Computed values

We ran PBEsol, with HSE06's band energies on AgI (space group F-43m) (carriers: holes) and found that its μp along the axis of maximum hole mobility, from full matrix elements is 43 cm2/V·s, its product of the hole mobility and the 3/2 power of the relative DOS effective mass is 50 cm2/V·s, its τm (holes) is 18 fs, its magnitude of the Seebeck coefficient at a hole concentration of 10¹⁸ cm⁻³ in that model is 510 μV K⁻¹, its acoustic-phonon share of the inverse hole mobility 1/μh (nearest 5%) is 5 % and its hole density-of-states effective mass (HSE06 bands) is 1.11 m0.